Simulation summary

- orthorhombic TiSi(001)/hexagonal Ru(10-11), lattice match 4: r2SCAN+rVV10 W_sep 4.84 J/m², minimum distance across the interface d_min 2.28 angstrom, work function difference (TiSi minus Ru) -1.09 eV